DFT results

Task: estimate the r²SCAN result for EuGeLi2S4 (I-42m, #121) (at 300 kelvin).
Answer: frequency below which heat is carried (50%) 51 cm-1 and frequency below which heat is carried (90%) 191 cm-1

Task: estimate the r²SCAN+rVV10 with HSE06 band edges result for Fm-3m KBr(110) on P-3m1 CaZn2P2(10-11).
Answer: valence offset (film less substrate) -3.40 eV and conduction offset (film less substrate) 0.619 eV